DFT results

Ba₃SrSbBr₅ (space group Imm2, #44) by PET-OMat-S+D3(BJ) (machine-learned potential) -> V/N 40 Å³ per atom
Mg₂CdO₃ (space group Immm, #71) by optB88-vdW -> V/N 11 Å³ per atom